Calculated properties

1. amorphous Si21S58Se21: r2SCAN+rVV10 (remark: a learned potential made the glass) vibrational entropy S_vib at 300 K 3.75 k_B per atom, zero point energy EZP 47.0 meV atom⁻¹
2. amorphous Te0.51Ge0.25As0.24: r2SCAN+rVV10 (remark: a learned potential made the glass) vibrational entropy S_vib at 300 K 5.35 k_B per atom, zero point energy EZP 22.7 meV atom⁻¹
3. amorphous Sn0.29In0.28Zn0.25Ga0.18Ox: r2SCAN+rVV10 (remark: a learned potential made the glass) vibrational entropy S_vib at 300 K 2.55 k_B per atom, zero point energy EZP 64.3 meV atom⁻¹
4. amorphous Si0.55Y0.36Mg0.09Ox: r2SCAN+rVV10 (remark: a learned potential made the glass) vibrational entropy S_vib at 300 K 2.00 k_B per atom, zero point energy EZP 87.3 meV atom⁻¹
5. amorphous Hf60Zr28Ti12 oxide: r2SCAN+rVV10 (remark: a learned potential made the glass) vibrational entropy S_vib at 300 K 2.33 k_B per atom, zero point energy EZP 68.8 meV atom⁻¹
6. amorphous Hf52Ti26Zr22 oxide: r2SCAN+rVV10 (remark: a learned potential made the glass) vibrational entropy S_vib at 300 K 2.29 k_B per atom, zero point energy EZP 70.0 meV atom⁻¹
7. amorphous Ti0.58Nb0.23Bi0.14Si0.05Ox: r2SCAN+rVV10 (remark: a learned potential made the glass) vibrational entropy S_vib at 300 K 2.29 k_B per atom, zero point energy EZP 72.2 meV atom⁻¹
8. amorphous silicon yttrium aluminum oxynitride (Si0.72Y0.21Al0.07O0.744N0.744): r2SCAN+rVV10 (remark: a learned potential made the glass) vibrational entropy S_vib at 300 K 1.62 k_B per atom, zero point energy EZP 98.4 meV atom⁻¹
9. amorphous Fe0.65P0.19B0.16: r2SCAN meta-GGA (remark: a learned potential made the glass) vibrational entropy S_vib at 300 K 2.98 k_B per atom, zero point energy EZP 50.0 meV atom⁻¹
10. amorphous Nb0.61Zr0.39Ox: r2SCAN+rVV10 (remark: a learned potential made the glass) vibrational entropy S_vib at 300 K 2.30 k_B per atom, zero point energy EZP 70.6 meV atom⁻¹
11. amorphous Zr0.5Mo0.38N0.12: r2SCAN meta-GGA (remark: a learned potential made the glass; some cells are partly ordered) vibrational entropy S_vib at 300 K 3.92 k_B per atom, zero point energy EZP 35.3 meV atom⁻¹
12. amorphous silicon aluminum oxynitride (Si0.68Al0.32O0.754N0.724): r2SCAN+rVV10 (remark: a learned potential made the glass) vibrational entropy S_vib at 300 K 1.41 k_B per atom, zero point energy EZP 104 meV atom⁻¹
13. amorphous Ti63Nb30Ta7 oxide: r2SCAN+rVV10 (remark: a learned potential made the glass) vibrational entropy S_vib at 300 K 2.13 k_B per atom, zero point energy EZP 74.0 meV atom⁻¹
14. amorphous Ta39Al37Zr24 oxide: r2SCAN+rVV10 (remark: a learned potential made the glass) vibrational entropy S_vib at 300 K 2.12 k_B per atom, zero point energy EZP 77.3 meV atom⁻¹
15. amorphous Zr0.5Ti0.3Pb0.2Ox: r2SCAN+rVV10 (remark: a learned potential made the glass) vibrational entropy S_vib at 300 K 2.50 k_B per atom, zero point energy EZP 65.8 meV atom⁻¹
16. amorphous Al61Mg23Sr16 oxynitride with 47% N: r2SCAN+rVV10 (remark: a learned potential made the glass) vibrational entropy S_vib at 300 K 1.89 k_B per atom, zero point energy EZP 81.9 meV atom⁻¹